Calculated properties

Within r2SCAN+rVV10, rhombohedral Bi₂Te₃(0001) on orthorhombic Sb₂S₃(100) is found to have a work of separation of 0.218 J/m², a shortest distance across of 3.59 Å and an interface dipole of -0.0492 eV.